Computed values

crystal  space group  method  remark  result
amorphous La38Ti33Hf29 oxide  -  r2SCAN+rVV10  a learned potential made the glass  density ρ 6.44 g/cc
manganese(II) hexafluoroarsenate (Mn(AsF6)2)  P2_1, No. 4  r2SCAN+U+rVV10  -  density ρ 3.88 g/cc; energy relative to competing phases -53 meV per atom
Hg2BrI  P42cm  r2SCAN+D3(BJ)  -  density ρ 7.679 g/cc; average nearest-neighbour interatomic distance 2.911 Å; cell parameter a 4.228 Å; c-axis lattice parameter 14.71 Å; average Hg-site bond length (2 nearest neighbors) 2.915 Å
GaNi5As  P4/mmm, No. 123  r²SCAN  -  density ρ 8.73 g/cc; energy relative to competing phases -18 meV per atom; energy of cohesion 4.42 eV/atom; Fermi-level density of states 0.15 per eV per atom